diaspore (AlO(OH)) (space group No. 62), temp. 300 K by r2SCAN meta-GGA => ω at 50% κ_ph accumulation 183 1/cm, ω at 90% κ_ph accumulation 397 1/cm
Sr2PtTiO6 (space group No. 14), temp. 300 K by r2SCAN meta-GGA => ω at 50% κ_ph accumulation 72 1/cm, ω at 90% κ_ph accumulation 244 1/cm
K2MgH4 (space group No. 139), temp. 300 K by r2SCAN meta-GGA => ω at 50% κ_ph accumulation 62 1/cm, ω at 90% κ_ph accumulation 124 1/cm
MgNiF6 (space group No. 148), temp. 300 K by r2SCAN+U => ω at 50% κ_ph accumulation 77 1/cm, ω at 90% κ_ph accumulation 156 1/cm
BiIn2Te4 (space group No. 126), temp. 600 K by r2SCAN+rVV10 => ω at 50% κ_ph accumulation 21 1/cm, ω at 90% κ_ph accumulation 73 1/cm
Bi2Se3 (space group P21/m), at 300 K by r2SCAN+rVV10 => ω at 50% κ_ph accumulation 23 1/cm, ω at 90% κ_ph accumulation 90 1/cm
YCoTeO6 (space group No. 163), temp. 300 K by r2SCAN+U => ω at 50% κ_ph accumulation 81 1/cm, ω at 90% κ_ph accumulation 204 1/cm
Y4C7 (space group No. 14), temp. 300 K by r2SCAN meta-GGA => ω at 50% κ_ph accumulation 71 1/cm, ω at 90% κ_ph accumulation 170 1/cm
ordered Mg0.5Cd0.5O (space group No. 166), temp. 300 K by r2SCAN meta-GGA => ω at 50% κ_ph accumulation 94 1/cm, ω at 90% κ_ph accumulation 308 1/cm
WMo3Te2Se6 (space group P-6m2), at 600 K by r2SCAN+rVV10 => ω at 50% κ_ph accumulation 65 1/cm, ω at 90% κ_ph accumulation 117 1/cm
hP12-WB2 (space group No. 194), temp. 600 K by r2SCAN meta-GGA => ω at 50% κ_ph accumulation 111 1/cm, ω at 90% κ_ph accumulation 187 1/cm
CoCrS3 (space group No. 11), temp. 600 K by r2SCAN meta-GGA => ω at 50% κ_ph accumulation 76 1/cm, ω at 90% κ_ph accumulation 184 1/cm
defect-spinel Al2S3, temp. 600 K by r2SCAN meta-GGA => ω at 50% κ_ph accumulation 66 1/cm, ω at 90% κ_ph accumulation 182 1/cm
Ca2GaRhO5 (space group Cmc21), at 300 K by r2SCAN meta-GGA => ω at 50% κ_ph accumulation 88 1/cm, ω at 90% κ_ph accumulation 237 1/cm
NaCl-type TmN, temp. 300 K by r2SCAN meta-GGA => ω at 50% κ_ph accumulation 118 1/cm, ω at 90% κ_ph accumulation 259 1/cm
Sr2InRh3O8 (space group No. 160), temp. 300 K by r2SCAN meta-GGA => ω at 50% κ_ph accumulation 99 1/cm, ω at 90% κ_ph accumulation 261 1/cm
Ca2Zr3O8 (space group C2/m), at 300 K by r2SCAN meta-GGA => ω at 50% κ_ph accumulation 67 1/cm, ω at 90% κ_ph accumulation 186 1/cm
NiSnF6 (space group No. 148), temp. 600 K by r2SCAN+U => ω at 50% κ_ph accumulation 62 1/cm, ω at 90% κ_ph accumulation 150 1/cm
TbMoO4F (space group No. 14), temp. 600 K by r2SCAN meta-GGA => ω at 50% κ_ph accumulation 44 1/cm, ω at 90% κ_ph accumulation 762 1/cm
epsilon-InSe, temp. 600 K by r2SCAN+rVV10 => ω at 50% κ_ph accumulation 39 1/cm, ω at 90% κ_ph accumulation 74 1/cm
MnS2 (space group P-3m1), at 300 K by r2SCAN+rVV10 => ω at 50% κ_ph accumulation 105 1/cm, ω at 90% κ_ph accumulation 172 1/cm
IrPTe (space group No. 61), temp. 300 K by r2SCAN meta-GGA => ω at 50% κ_ph accumulation 79 1/cm, ω at 90% κ_ph accumulation 124 1/cm
ZnFeSi2O6 (space group C2/c), at 300 K by r2SCAN+U => ω at 50% κ_ph accumulation 71 1/cm, ω at 90% κ_ph accumulation 272 1/cm
alpha-Ta5Si3 (space group No. 140), temp. 600 K by r2SCAN meta-GGA => ω at 50% κ_ph accumulation 70 1/cm, ω at 90% κ_ph accumulation 157 1/cm
BP (space group No. 166), temp. 600 K by r2SCAN meta-GGA => ω at 50% κ_ph accumulation 208 1/cm, ω at 90% κ_ph accumulation 360 1/cm
α-IrSn4, temp. 300 K by r2SCAN meta-GGA => ω at 50% κ_ph accumulation 32 1/cm, ω at 90% κ_ph accumulation 74 1/cm
Cu2Ga2Se3S (space group No. 5), temp. 300 K by r2SCAN meta-GGA => ω at 50% κ_ph accumulation 30 1/cm, ω at 90% κ_ph accumulation 68 1/cm
SrSiN2 (space group No. 14), temp. 300 K by r2SCAN meta-GGA => ω at 50% κ_ph accumulation 95 1/cm, ω at 90% κ_ph accumulation 499 1/cm
CuCo2(AsO4)2 (space group No. 2), temp. 300 K by r2SCAN+U => ω at 50% κ_ph accumulation 61 1/cm, ω at 90% κ_ph accumulation 157 1/cm
MgMnSe2 (space group R3m), at 300 K by r2SCAN+rVV10 => ω at 50% κ_ph accumulation 40 1/cm, ω at 90% κ_ph accumulation 90 1/cm
Ag2GaAlO4 (space group No. 82), temp. 300 K by r2SCAN meta-GGA => ω at 50% κ_ph accumulation 58 1/cm, ω at 90% κ_ph accumulation 262 1/cm
SnGeTe3 (space group No. 162), temp. 300 K by r2SCAN+rVV10 => ω at 50% κ_ph accumulation 30 1/cm, ω at 90% κ_ph accumulation 63 1/cm